Compound  Space group  System  Method  Remark  Work function [eV]
Ba3Zn4Si2  C2/m  (20-1) surface, ending in Zn over Ba  r²SCAN  -  3.14
W2ReS3Se3  #8  2D sheet, 2 layers thick  rVV10  doubtful  3.96
TiFeCoGa  #216  (100) face, terminated by TiGa over FeCo  r²SCAN  -  4.03
ThNi5P2  #71  (110) face, non-spin-polarized  r²SCAN  -  3.38
Nb4MoSb4  I4/m  (100) surface, ending in Sb over Nb  r²SCAN  -  4.91
Nb3P  #223  (211) face  r²SCAN  -  3.61
Ni3PtSi4  P21/m  (100) surface, ending in half a plane of Si over 2 Si  r²SCAN  -  4.89
ordered Hf0.5Zr2Ti0.5Si2  #83  (201) face, terminated by 2 Si over 2 Zr  r²SCAN  -  4.09
tetragonal Fe3B  #82  (110) face  r²SCAN  -  4.23
TiSn2S2Se4  #12  2D sheet, 2 layers thick  rVV10  -  5.96
TiSn2  #70  (010) face, 4.8 Å thick film  HSEsol  -  3.86
LaRhGe  -  slab cut parallel to the (11-20) plane, roughly 8 angstroms thick, using the ordered phase's crystallographic axes, outermost germanium atoms replaced by silicon  PBEsol  -  3.87
PtBe  P213  (201) surface  r²SCAN  -  5.04
Mg5Rh  #12  (100) face, terminated by Mg over Mg and MgRh  r²SCAN  -  3.02
Ta8Fe  #139  (100) face, terminated by 3 Ta over Ta2Fe  r²SCAN  -  3.90
Zr6CoGa2  #189  (0001) face, terminated by Zr3Co over Zr3Ga2  r²SCAN  -  3.33
HoNiAl  #189  (0001) face, terminated by Ho3Ni over Ni2Al3  r²SCAN  -  3.26
tsumoite (BiTe)  -  (0001) face  rev-vdW-DF2  -  4.75
Pd5Se  C2/m  (010) surface, 8.7 Å film  LDA  -  5.25
LaAl4  #139  (112) face, terminated by Al over LaAl2  r²SCAN  -  3.95
HfCo3  R-3m  (01-18) surface  r²SCAN  -  4.36
UCoGa5  P4/mmm  (112) surface  r²SCAN  -  4.03
LiCdBi  Pnma  (100) surface  r2SCAN+D4  -  3.76
Sr2Rh3Sb4  Fmmm  (001) surface, 13.3 Å film  HSE06  -  3.61